We ran rVV10 on C1 S2 (P42/mnm) (under an applied pressure of 2 GPa) and found that its V/N is 22.0 Å3/atom. When Fe5RhPt2 (P3m1) is calculated with PBEsol, the V/N is 12.9 Å3/atom. We ran r2SCAN+rVV10 on Ca1 Ga2 Te4 (I422) and found that its V/N is 30.9 Å3/atom. We ran r2SCAN on Pt1 Rh2 Ti3 (P4/mmm) and found that its V/N is 15.0 Å3/atom.